tetragonal FePPd₅ (P4/mmm)
functional: DFT (r2SCAN)
max. atomic-sphere spin moment ms: 3.64 μ_B